{"compound": "orthorhombic Ga2PtSc6", "space_group": "Immm, #71", "method": "r2SCAN", "theoretical bandgap [eV]": 0.0}
{"compound": "monoclinic Zn3CuIr2", "space_group": "P2/m, #10", "method": "r²SCAN+D3(BJ)", "near-Fermi-level density of states (DOS, window half-width ≈ 0.4 eV) [states/eV per atom]": 0.234}